According to r2SCAN, LiCuZrSe3 (P21/m) has a hole eff. mass (b direction) of 0.33 mₑ, a hole effective mass at 19° from [101] of 3.1 mₑ and a hole effective mass at 8° from [10−1] of 12 mₑ. According to r²SCAN+rVV10, K2ErBiSe4 (P2/m) has a m* of holes at 2° from the a-axis of 0.50 mₑ, a hole eff. mass (b direction) of 2.1 mₑ and a m* of holes at 2° from the normal to (001) of 6.7 mₑ. At the r2SCAN level, CeUO5 (C2/c) shows a mh* (⊥ bc plane) of 0.51 mₑ, a mh* (∥ c) of 2.2 mₑ and a hole eff. mass (b direction) of 3.9 mₑ. At the r²SCAN+rVV10 level, Ge3TeSe2 (Cmc21) shows an effective mass of holes in the a direction of 0.50 mₑ, a hole eff. mass (b direction) of 0.51 mₑ and a mh* (∥ c) of 1.2 mₑ. At the r²SCAN+rVV10 level, C17H13BrClNO (P-1) shows a m* of holes at 2° from the a-axis of 3.4 mₑ and an effective mass of holes at 2° to the b-axis of 7.1 mₑ. According to r²SCAN+U+rVV10, RbNiRhCl6 (P312) has an ab-plane hole mass of 8.8 mₑ and a mh* (∥ c) of 13 mₑ. At the r²SCAN+rVV10 level, C11H16ClN5O2 (Cc) shows a hole eff. mass (b direction) of 1.4 mₑ, a hole effective mass at 9° from [101] of 22 mₑ and an effective mass of holes at 23° to the c-axis of 39 mₑ. According to r2SCAN, Na5Dy4Si4O16F (I-4) has an ab-plane hole mass of 19 mₑ and a mh* (∥ c) of 4.6 mₑ. At the r2SCAN level, CsGdZnO3 (Cmcm) shows an effective mass of holes in the a direction of 2.5 mₑ, a mh* (∥ c) of 5.8 mₑ and a hole eff. mass (b direction) of 26 mₑ. At the r2SCAN level, Pb2CdNpO6 (P21/c) shows a hole eff. mass (b direction) of 43 mₑ. According to r2SCAN, CaBi2O5 (P21/c) has a hole eff. mass (b direction) of 1.1 mₑ and an effective mass of holes at 2° to the c-axis of 6.1 mₑ. According to r²SCAN+rVV10, K2BaNpTe4 (P2/m) has an effective mass of holes in the a direction of 0.44 mₑ, a hole eff. mass (b direction) of 2.9 mₑ and a hole effective mass mh* normal to the (001) plane of 39 mₑ. According to r2SCAN, Ca4Ru2O9 (P21/c) has a mh* (∥ c) of 3.5 mₑ, a hole eff. mass (b direction) of 4.2 mₑ and an effective mass of holes in the a direction of 32 mₑ. At the r2SCAN level, NaScP2S6 (Fdd2) shows a mh* (∥ c) of 3.2 mₑ, a hole eff. mass (b direction) of 3.8 mₑ and an effective mass of holes in the a direction of 5.8 mₑ. At the r2SCAN level, ZnGeP2 (P-4m2) shows an ab-plane hole mass of 0.32 mₑ and a mh* (∥ c) of 0.40 mₑ. Experimentally, ZnGeP2 (I-42d) has a hole mass of 0.5 m_e (260 to 430 K, transport). Experimentally, ZnGeP2 (chalcopyrite, I-42d) has a hole mass of 0.5 m_e. At the r2SCAN level, NaSr3Gd(PO4)3F (P-3) shows an ab-plane hole mass of 16 mₑ and a mh* (∥ c) of 10 mₑ. According to r²SCAN+U, MgMn2(PO4)2F2 (P1) has a hole effective mass at 24° from [111] of 1.9 mₑ, a hole effective mass at 6° from [1−11] of 4.4 mₑ and a m* of holes at 16° from the a-axis of 14 mₑ. At the r²SCAN+rVV10 level, Ba3GeN (C2/m) shows a hole effective mass mh* normal to the (001) plane of 0.25 mₑ, an effective mass of holes in the a direction of 0.69 mₑ and a hole eff. mass (b direction) of 2.7 mₑ. At the r2SCAN level, BiAuF6 (P41212) shows an ab-plane hole mass of 0.62 mₑ and a mh* (∥ c) of 4.5 mₑ. According to r2SCAN, BaHgF4 (C2/c) has a hole eff. mass (b direction) of 4.4 mₑ, a hole effective mass at 4° from [10−1] of 5.0 mₑ and a m* of holes at 24° from the normal to (001) of 8.3 mₑ. According to r²SCAN+U, Co(BF4)F (C2/c) has a mh* (∥ c) of 2.8 mₑ. At the r²SCAN+U level, ZnFeF5 (P21/c) shows a hole eff. mass (20° from bc-plane normal) of 3.6 mₑ, a hole eff. mass (b direction) of 3.6 mₑ and a hole effective mass at 8° from [10−1] of 41 mₑ. According to r²SCAN+rVV10, Bi2Ge2S5 (P-3m1) has an ab-plane hole mass of 0.61 mₑ and a mh* (∥ c) of 0.35 mₑ. According to r²SCAN+rVV10, SnO (Pmn21) has a hole eff. mass (b direction) of 0.46 mₑ, a mh* (∥ c) of 0.69 mₑ and an effective mass of holes in the a direction of 7.9 mₑ.